DFT results

Task: estimate the DFT-r2SCAN result for TbPd2Si2 (space group I4/mmm).
Answer: energy above the hull (EAH) 0.0 meV atom⁻¹, D(EF) 0.42 per eV per atom, bare linear specific-heat coefficient γb 4.90 mJ/(mol K²) and density ρ 8.37 g/cc

Task: estimate the a learned potential, harmonic, on a structure that the potential relaxed and DFT didn't result for C16 Mo1 Si15 (space group I-43m) (element: Mo).
Answer: ω_upper/ω_lower of the lowest phonon gap (MLIP, 1 if none) 1.13, zero-point energy from a machine-learned potential 108.9 meV atom⁻¹, vibrational entropy at 298 K from a machine-learning potential 288 J/(mol K), average vibrational frequency of Mo from a machine-learning potential 201 cm⁻¹ and 1D u_rms (Mo, 298 K, ML potential) 0.057 angstrom